FeGa3 in P42/mnm by rVV10 → unit-cell volume (16 atoms) 264.3 Å³
lanthanum zinc germanide (LaZnGe) in No. 194 by r2SCAN → unit-cell volume (Z = 2) 138.9 Å³
Ge5 Pb2 Si3 in No. 44 by PBEsol → unit-cell volume (20 atoms) 494.1 Å³
intermetallic Ta3W2Mo4 in No. 164 by r2SCAN → unit-cell volume 146.9 Å³, number of atoms in the cell 9